Simulation summary

Within DFT-r2SCAN, LaNiRhSnAs [P4/nmm, No. 129] is found to have a density of states at the Fermi energy including spin-orbit interaction of 0.57 per eV per atom. AgInTiTe$_3$ (silver indium titanium telluride) [P2$_1$/m, No. 11] was studied in r2SCAN+rVV10, where its density of states at the Fermi energy including spin-orbit interaction equals 0.10 per eV per atom. Within r2SCAN+rVV10, FrMnTe$_2$ (francium manganese telluride) [C2/c, No. 15] is found to have a density of states at the Fermi energy including spin-orbit interaction of 0.34 per eV per atom. Within r2SCAN+rVV10, In$_5$Bi$_2$Te (indium bismuth telluride) [Cm, No. 8] is found to have a density of states at the Fermi energy including spin-orbit interaction of 0.42 per eV per atom. Within DFT-r2SCAN, SrLaAu2 [Fm-3m] is found to have a density of states at the Fermi energy including spin-orbit interaction of 0.81 per eV per atom. Within DFT-r2SCAN, Y3Ir7Ga2 [R-3m] is found to have a density of states at the Fermi energy including spin-orbit interaction of 0.61 per eV per atom. Within DFT-r2SCAN, Yb4O4Se3 [C2/m] is found to have a density of states at the Fermi energy including spin-orbit interaction of 1.08 per eV per atom.